First-principles data

In2NiIr2Ti3Si [Amm2, orthorhombic]
functional: SevenNet-l3i5 (machine-learned potential)
energy of formation: -0.64 eV per atom

cubic cesium lead trifluoride [Pm-3m, cubic]
functional: DFT (r2SCAN)
energy of formation: -2.70 eV per atom

Ga8PtO8 [Fm-3m, cubic]
functional: DFT (r2SCAN)
energy of formation: -1.75 eV per atom

Sr2Mg6Si3 [P-62m]
functional: DFT (r2SCAN)
energy of formation: -0.26 eV per atom

Mg4BaGe2 [P42/mnm, tetragonal]
functional: DFT (r2SCAN)
energy of formation: -0.38 eV per atom

Na3VSe4 [Immm]
functional: BEEF-vdW
remark: doubtful: it includes the strain energy of another functional's geometry
energy of formation: -0.79 eV per atom

Fe3Co3Cu4 [P3m1]
functional: DFT (PBEsol)
energy of formation: 0.09 eV per atom

MgZnCoF6 [P-31c]
functional: r²SCAN+U
energy of formation: -2.90 eV per atom

Ga2AgAu4La [R-3m, rhombohedral]
functional: r²SCAN+D4
energy of formation: -0.41 eV per atom

PdRhMo2 [P4/mmm, tetragonal]
functional: DFT (r2SCAN)
energy of formation: -0.07 eV per atom

rhombohedral bismuth triselenide
functional: r²SCAN+D4
energy of formation: -0.44 eV per atom
measured: formation enthalpy = -140.2 kJ/mol

In5Mn2Zr4 [P2/m, monoclinic]
functional: DFT (r2SCAN)
energy of formation: -0.30 eV per atom

NiNbB3 [Cmcm, orthorhombic]
functional: DFT (r2SCAN)
energy of formation: -0.54 eV per atom

Y2HfTiN2O4 [C2]
functional: WC
energy of formation: -3.08 eV per atom

SnCdAg2Se2S2 [C2, monoclinic]
functional: r²SCAN+rVV10
energy of formation: -0.41 eV per atom

LaInS2 [R3m]
functional: r²SCAN+rVV10
energy of formation: -1.60 eV per atom